V₅CoSi₂ (space group P-4m2), partner: Cu(111), face: (1 0 1) / a learned potential, on a structure that it relaxed and DFT didn't / MLIP work of adhesion Wad with Cu(111) (MLIP-relaxed structure, no DFT relaxation) 3.81 J/m2 / MLIP wetting ratio with Cu(111) (MLIP-relaxed structure, no DFT relaxation) 1.07